Calculated properties

crystal  space group  functional  result
Ag3AuCu2Sn2  Amm2  LDA  D(E) averaged from about 0.2 eV below to about 0.2 eV above EF 0.257 states/eV per atom
AlOsNbLi  F-43m  r²SCAN  mean Bader charge on lithium atoms 0.82 e; mean Bader charge on niobium atoms 0.98 e; mean Bader charge on osmium atoms -3.36 e; mean Bader charge on aluminum atoms 1.56 e
paraelectric hexagonal MnYO3  -  r2SCAN+U  average Bader volume per Y atom 12.0 Å³; average Bader volume per Mn atom 9.4 Å³; average Bader volume per O atom 13.7 Å³
In2Ni8As  P4/mmm  r²SCAN  bulk resistivity times mean free path along the axis where the product is largest 19.9 ×10⁻¹⁶ Ω m²; transport spin polarisation 25 %